First-principles data

We ran r2SCAN on MgCu2-type ZrV2 and found that its cell volume V (Z = 8) is 408.5 Å³ and its volume per atom is 17.02 Å³. We ran r2SCAN+U+rVV10 on Fe2OBr4 [P-1] and found that its cell volume V is 199.1 Å³ and its number of atoms in the cell is 7. We ran SG4 on ordered In0.5Ga0.5AsO4 [P-1] and found that its cell volume V is 123.3 Å³ and its number of atoms in the cell is 12. We ran r2SCAN on ZnAl2As2Te [Pmn2_1] and found that its cell volume V (Z = 2) is 295.3 Å³.